Calculated properties

At the r²SCAN level, trigonal Ti5Mn4 [No. 164] shows a volume of the unit cell of 133.1 Å³, a number of atoms in the cell of 9 and a volume per atom of 14.79 Å³. According to PET-OMat-S (machine-learned potential), hexagonal molybdenum monoarsenide (MoAs) [No. 194] has a cell volume of 65.12 Å³ and a number of atoms in the cell of 4. At the r²SCAN level, Cs2Rh2Se3S [Cm] shows a unit cell volume of 396.3 Å³ and a number of formula units Z of 2. At the rigid-ion Morse (force field) level, orthorhombic SnSiO4 [No. 18] shows a unit-cell volume of 121.0 Å³ and a number of formula units Z of 2. According to SCAN, trigonal Li2Sr2Mg2O5 [No. 164] has a unit cell volume of 127.9 Å³ and a number of atoms in the cell of 11. According to GGA-PBE, orthorhombic SbAl3P3As [No. 25] has a unit cell volume (Z = 1) of 191.2 Å³. According to GGA-PBEsol, tetragonal SnSb2Te4 [No. 119] has a unit cell volume (14 atoms) of 455.9 Å³. At the r²SCAN level, tetragonal Fr4RhO5 [No. 79] shows a unit-cell volume (20 atoms) of 489.8 Å³. At the GGA-PBEsol level, 2H-YCuO2 [P63/mmc] shows a conventional cell volume (Z = 2) of 120.4 Å³. At the AM05 level, cubic Al4SbBi3 [No. 215] shows a volume of the unit cell of 255.2 Å³ and a number of atoms in the cell of 8. According to GGA-PBEsol, rhombohedral LaAgNiZn [No. 160] has a volume of the conventional unit cell (hexagonal axes, 12 atoms) of 235.4 Å³ and a volume per atom of 19.61 Å³. At the r²SCAN level, TiHg2 [I4/mmm] shows a unit cell volume of 118.5 Å³ and a number of formula units Z of 2. At the r2SCAN+rVV10 level, orthorhombic In2NP [No. 26] shows a volume of the unit cell of 159.8 Å³ and a number of atoms in the cell of 8. At the PET-OMat-S (machine-learned potential) level, monoclinic Sr2CdTeO6 [No. 12] shows a unit cell volume of 286.6 Å³ and a number of atoms in the cell of 20. At the optB88-vdW level, tetragonal YZrAl [No. 129] shows a unit-cell volume of 147.5 Å³ and a number of formula units Z of 2. According to GFN1-xTB (tight binding), trigonal Al8P4As3Sb [No. 156] has a conventional cell volume (16 atoms) of 349.8 Å³ and a volume per atom of 21.86 Å³. At the SG4 level, Ba3SrGe2Se8 [Pm] shows a volume of the unit cell of 410.7 Å³ and a number of formula units Z of 1. At the SevenNet-l3i5 (machine-learned potential) level, tetragonal V2CoNiSi2 [No. 115] shows a unit-cell volume (6 atoms) of 81.07 Å³. According to GGA-PBEsol, tetragonal Li2AlH5 [No. 123] has a unit-cell volume of 79.19 Å³, a number of formula units Z of 1 and a volume per atom of 9.899 Å³. According to rev-vdW-DF2, trigonal NbW3Se7Te [No. 156] has a unit cell volume of 257.1 Å³ and a number of formula units Z of 1. According to SevenNet-l3i5 (machine-learned potential), orthorhombic Mg2NiN2 [No. 69] has a unit cell volume (20 atoms) of 232.2 Å³. At the GGA-PBEsol level, tetragonal Ba2Y2O5 [No. 123] shows a cell volume V of 158.1 Å³ and a number of atoms in the cell of 9. According to SevenNet-0 (machine-learned potential), orthorhombic NbIr [No. 51] has a unit cell volume of 65.00 Å³ and a number of formula units Z of 2. At the SCAN level, anatase-type tin dioxide [No. 141] shows a unit-cell volume of 162.6 Å³ and a number of atoms in the cell of 12.